First-principles data

formula & symmetry & theory & remark & result & experiment \\
\hline
tetragonal CoZn2F6 & P42/mnm & r2SCAN+U & - & heat of formation -2.52 eV per atom & - \\
rhombohedral BiTmO3 & R3c & r²SCAN & - & shear modulus μ 31 GPa; Young's modulus 80 GPa & - \\
monoclinic NbAcNaN3 & C2/c & r²SCAN & - & energy separation ΔE to the next valence band 0.23 eV & - \\
cubic LuKRb2I6 & Fm-3m & HSE & - & calculated bandgap energy 4.37 eV & - \\
rhombohedral GdBaO3 & R-3c & r2SCAN+rVV10 & - & heat of formation -3.01 eV per atom & - \\
ZrCu3Si2 & C2/m & r²SCAN & - & density of states at the Fermi level 0.25 per eV per atom & - \\
HgCd4Se5 & R3m & HSE & - & calculated smallest direct gap 0.98 eV & - \\
orthorhombic BiMg4SbN & Cmcm & r²SCAN & - & average Bader volume of Mg 6.2 Å³; average Bader volume of Bi 46.9 Å³; average Bader volume of Sb 46.6 Å³; average Bader volume of N 20.5 Å³ & - \\
Sr2CmSbO6 & P21/c & r²SCAN & - & absolute local spin moment on curium including SOC 6.15 μ_B & - \\
tetragonal Al2Ca3O6 & I4/mmm & r2SCAN shifted to the HSE06 gap & - & zero-frequency electronic refractive index 1.79; high-frequency dielectric constant 3.20; RI at 589 nm 1.81; long-wavelength refractive-index anisotropy 0.032; Δn at 589 nm 0.034; V-number 50 & Al2Ca3O6 (cubic, Pa-3): refractive index = 1.71 (at 589 nm, light microscopy) \\
monoclinic PdBa8O2 & C2/m & r2SCAN+rVV10 & - & volume dependence of the magnetic moment, ∂ln m/∂ln V -0.28; incompressibility K 10.1 GPa & - \\
monoclinic Rb5BrCl4 & C2/m & r2SCAN+rVV10 & - & 46 component of the elastic stiffness tensor in Voigt notation -6.2 GPa & - \\
cubic AlPtCoRu & F-43m & r²SCAN & - & density of states within about 0.2 eV of the Fermi energy 0.647 states/eV per atom; mean carrier speed at the Fermi energy 3.208 10⁵ m/s; DOS spin polarization near EF -17.68 %; highest spin magnetic moment among all atomic sites 1.792 μ_B & - \\
orthorhombic AgSb & Amm2 & DFT-LDA & doubtful: it includes the strain energy of another functional's geometry & heat of formation 0.22 eV per atom & - \\
Pd12Cu6Sn & R-3 & r²SCAN & - & calculated Eg^SOC 0.00 eV & - \\
orthorhombic InNa5O4 & Pmmn & r²SCAN & - & shear modulus μ 24.2 GPa; Young's modulus 63.4 GPa; negative ratio of transverse to axial strain 0.31; theoretical density 3.21 g cm⁻³; incompressibility K 55.7 GPa; elastic anisotropy index Aᵁ 0.51 & - \\
orthorhombic MoGd2O6 & P212121 & r²SCAN & - & shear modulus μ 58 GPa; Young's modulus 153 GPa & - \\
monoclinic Sr2CoP2O8 & P21/c & r2SCAN+U & - & 44 component of the elastic stiffness tensor in Voigt notation 22.5 GPa; 55 component of the elastic stiffness tensor in Voigt notation 31.5 GPa; 66 component of the elastic stiffness tensor in Voigt notation 36.2 GPa; 15 component of the elastic stiffness tensor in Voigt notation 8.0 GPa; 25 component of the elastic stiffness tensor in Voigt notation 10.3 GPa; 35 component of the elastic stiffness tensor in Voigt notation 15.1 GPa & - \\
tetragonal Ni3Pt4Pd & I4/mmm & AM05 & - & magnetic moment per atom 0.48 μ_B/atom & - \\
triclinic KSbSe2 & P-1 & r2SCAN+rVV10 & - & electron band mass 0.55 m₀ & - \\
tetragonal La2PoO2 & I4/mmm & r²SCAN & - & zz component of the O electric-field-gradient tensor in its principal axis system 0.41 ×10²¹ V/m²; EFG asymmetry parameter η at the O site 0.00; magnitude of CQ(O) 0.257 MHz; highest NQR transition frequency for O 0.077 MHz & - \\
Hg2Al2SeTe3 & C2 & GGA-PBEsol & - & average volume per atom 28.5 Å³ per atom & - \\
tetragonal Ir2ThSi2 & P4/nmm & r²SCAN & - & PDOS(EF) of thorium 6d orbitals per eV per atom of Th 1.01; PDOS(EF) of thorium 5f orbitals per eV per atom of Th 0.29; PDOS(EF) of iridium 5d orbitals per eV per atom of Ir 0.29; PDOS(EF) of silicon 3p orbitals per eV per atom of Si 0.24 & - \\
orthorhombic Ni4DySi & Cmmm & r²SCAN & - & ρλ figure of merit along the worst transport axis 15.0 ×10⁻¹⁶ Ω m² & - \\
beta-CrPO4 & Cmcm & r2SCAN+U & - & effective mass of holes in the b direction 4.1 m₀; mh* along a 7.2 m₀; hole mass parallel to the c-axis 24 m₀ & - \\
tetragonal Al4Sr11BaO16F4 & P422 & r²SCAN & - & Raman shift of the strongest line 687 cm^-1; percentage contribution of the strongest mode to the total integrated Raman intensity 24; scattering efficiency of the strongest Raman-active phonon 13 ×10⁻⁹ per cm per sr; total Raman scattering efficiency S 56 ×10⁻⁹ per cm per sr; average electronic dielectric constant 3.22 & - \\
PtSn5 & I4/mcm & r²SCAN & - & closest Pt–Sn contact distance 2.83 angstrom; nearest-neighbour spacing d(Sn–Sn) 3.00 angstrom & - \\
monoclinic CdZn3Ca2Se2Te4 & C2 & r²SCAN & - & heat of formation -0.97 eV per atom & - \\
MgCo2O4 & Fd-3m & r2SCAN+U & - & 11 component of the elastic stiffness tensor in Voigt notation 284 GPa; 12 component of the elastic stiffness tensor in Voigt notation 180 GPa; 44 component of the elastic stiffness tensor in Voigt notation 121 GPa & - \\
tetragonal Ga2SiSe & I-42d & r2SCAN + SOC & - & undoped Seebeck coefficient α at 600 K (scattering rate ∝ DOS) -779 μV/K; undoped Seebeck coefficient α at 900 K (scattering rate ∝ DOS) -520 μV/K & - \\
tetragonal Cu3SiO4 & I-42m & r²SCAN & - & magnetic polarization J 0.13 T; Fermi-level spin polarization -100 % & - \\
orthorhombic TiFeTe2 & Pmna & r2SCAN+rVV10 & - & DOS at EF with SOC 0.32 per eV per atom & - \\